formula	symmetry	theory	remark	total magnetic moment per formula unit [μB]
Co2Si	Fm-3m, #225	r2SCAN	doubtful	0.44
Mg2ZnSeS2	Cmc21	HSE06	-	0.00
V2Ni2CaO8	R-3, #148	PBE+U	-	0.00
AuCo	P4/mmm, #123	TPSS	another spin order may be lower	1.85
BeICl	Cmmm	r²SCAN+rVV10	-	0.00
Ru3Co3Ge2Si	P-62m, #189	PBEsol	another spin order may be lower	5.28
InLi3Cl6	Fmmm, #69	PBEsol	-	0.00
CrBaF5	P212121, #19	r²SCAN+U	-	0.00
LiFeSiO4	Imma	r2SCAN	-	0.00
Sr3Ru2O9	P-1	r2SCAN	the magnetic order is undecided	0.00
AlCoRuNb	F-43m, #216	PBEsol	other calculations of this phase find no net moment	0.95
La2In3Sn3	Pmmm	r2SCAN	-	0.00
zinc-blende InAs	F-43m, #216	r²SCAN+rVV10	-	0.00
CrSr2O3Br	P4/nmm, #129	r²SCAN+U+rVV10	-	0.00
CoScAs	Pnma, #62	r2SCAN	-	0.95
AlTaO4	P2/c	r2SCAN	-	0.00